Simulation summary

[PET-OMAD-S (machine-learned potential)] TiWCN (Pmn21, no. 31): conventional cell volume (8 atoms) = 79.52 Å³, volume per atom = 9.940 Å³
[r2SCAN] intermetallic Ba8RhBi (R-3, no. 148): conventional cell volume (hexagonal axes) = 1669 Å³, number of formula units Z = 3
[r2SCAN] CsCmNb2O7 (Pmc21, no. 26): conventional cell volume = 335.7 Å³, number of atoms in the cell = 22, volume per atom = 15.26 Å³
[HSE06] ZnAlGaSe4 (Imma): conventional cell volume (28 atoms) = 604.3 Å³
[PBEsol] intermetallic MnTa (Cmmm, no. 65): conventional cell volume (4 atoms) = 56.68 Å³
[PBEsol] PbTiO3 (lead titanium oxide) (Amm2, no. 38): conventional cell volume = 123.5 Å³, number of formula units Z = 2
[r2SCAN] Ba4Ag2O (barium silver oxide) (I4/mmm, no. 139): conventional cell volume (14 atoms) = 494.3 Å³, volume per atom = 35.31 Å³
[r2SCAN+rVV10] KLuS2 (R-3m): conventional cell volume (hexagonal axes) = 291.4 Å³, number of atoms in the cell = 12